Simulation summary

At the r²SCAN+rVV10 level, Cl$_2$H$_4$MgS$_2$ (C2/m) shows an energy above hull of 57 meV/atom, a cohesive energy of 3.02 eV/atom and a density of 1.84 g/cm³.
At the r²SCAN level, BeGdKS$_3$ (Cmcm) shows an energy above hull of 69 meV/atom, a cohesive energy of 4.69 eV/atom and a density of 3.48 g/cm³.
At the r²SCAN+rVV10 level, CsCuCm$_2$S$_4$ (Cmcm) shows an energy above hull of 0.0 meV/atom, a cohesive energy of 5.02 eV/atom, a density of 6.82 g/cm³, a net moment of 0.00 μB per formula unit and a formation energy with spin-orbit coupling of -1.814 eV/atom.
According to r²SCAN, BaF$_8$InNa$_2$ (P2/m) has an energy above hull of 86 meV/atom, a cohesive energy of 4.06 eV/atom and a density of 3.88 g/cm³.
According to r²SCAN+U, Cr$_3$Li$_2$O$_8$W (Cc) has an energy above hull of 19 meV/atom and a density of 5.69 g/cm³.
According to r²SCAN+U, delafossite AgNiO$_2$ (R-3m) has an energy above hull of 0.0 meV/atom and a density of 7.18 g/cm³.
According to r²SCAN, C$_6$FeKLaN$_6$ (P-31c) has an energy above hull of 131 meV/atom, a cohesive energy of 5.92 eV/atom and a density of 2.36 g/cm³.
According to r²SCAN, Au$_4$P$_8$Si (I4$_1$/a) has an energy above hull of 83 meV/atom, a cohesive energy of 3.58 eV/atom, a density of 7.16 g/cm³ and a formation energy with spin-orbit coupling of -0.087 eV/atom.
At the r²SCAN level, PtGeS (P213) shows an energy above hull of 18 meV/atom, a cohesive energy of 4.83 eV/atom, a density of 9.69 g/cm³ and a formation energy with spin-orbit coupling of -0.648 eV/atom.
According to r²SCAN+rVV10, ClOPaS (R3m) has an energy above hull of 8 meV/atom, a cohesive energy of 6.17 eV/atom, a density of 6.27 g/cm³ and a formation energy with spin-orbit coupling of -2.665 eV/atom.
According to r²SCAN+rVV10, BiBrSr$_4$Te$_2$ (I4/mmm) has an energy above hull of 20 meV/atom, a cohesive energy of 3.93 eV/atom, a density of 5.05 g/cm³ and a formation energy with spin-orbit coupling of -1.820 eV/atom.
At the r²SCAN+U+rVV10 level, Br$_6$InMnTb (P-31c) (remark: 4f levels left out) shows an energy above hull of 34 meV/atom, a density of 4.45 g/cm³ and a net moment without 4f moments of 0.00 μB per formula unit.
At the r²SCAN+U level, FeVO4 (I-4) shows an energy above hull of 60 meV/atom and a density of 2.17 g/cm³. Experiment gives FeVO4 (P-1) a density of 3650 kg/m³.
According to r²SCAN, Li2SrGeO2S2 (C2) has an energy above hull of 56 meV/atom, a cohesive energy of 4.45 eV/atom and a density of 3.21 g/cm³.
According to r²SCAN, SrCdF4 (I41/a) has an energy above hull of 22 meV/atom, a cohesive energy of 4.41 eV/atom and a density of 5.25 g/cm³.
At the r²SCAN+rVV10 level, Cu$_3$Se$_2$TaTe$_2$ (Cmm2) shows an energy above hull of 2 meV/atom, a cohesive energy of 4.32 eV/atom, a density of 6.81 g/cm³ and a formation energy with spin-orbit coupling of -0.426 eV/atom.
According to r²SCAN, CaF$_5$Sc (C2/c) has an energy above hull of 35 meV/atom, a cohesive energy of 5.72 eV/atom and a density of 2.77 g/cm³.
According to r²SCAN, Ba$_5$N$_6$Si$_2$ (P2$_1$2$_1$2$_1$) has an energy above hull of 1 meV/atom, a cohesive energy of 4.80 eV/atom and a density of 5.60 g/cm³.
At the r²SCAN+rVV10 level, AsBaSe$_2$ (C2) shows an energy above hull of 77 meV/atom, a cohesive energy of 3.91 eV/atom and a density of 4.97 g/cm³.
According to r²SCAN, Cs$_3$O$_8$PuY$_3$ (R-3m) has an energy above hull of 13 meV/atom, a cohesive energy of 5.71 eV/atom, a density of 5.82 g/cm³ and a formation energy with spin-orbit coupling of -3.024 eV/atom.
At the r²SCAN+rVV10 level, At$_2$ClGd (C2/m) shows an energy above hull of 45 meV/atom, a density of 5.92 g/cm³ and a formation energy with spin-orbit coupling of -1.629 eV/atom.
At the r²SCAN level, C$_3$MnN$_3$Na (R-3) shows an energy above hull of 196 meV/atom, a cohesive energy of 5.33 eV/atom and a density of 2.23 g/cm³.
At the r²SCAN level, FeWN2 (P63/mmc) shows an energy above hull of 0.0 meV/atom, a cohesive energy of 5.96 eV/atom, a density of 11.32 g/cm³ and a formation energy with spin-orbit coupling of -0.387 eV/atom.
At the r²SCAN+U level, Mn2Mo3O8 (P63mc) shows an energy above hull of 72 meV/atom and a density of 5.82 g/cm³. When it is measured, the density is 5.85 g/cm³ (X-ray lattice constants).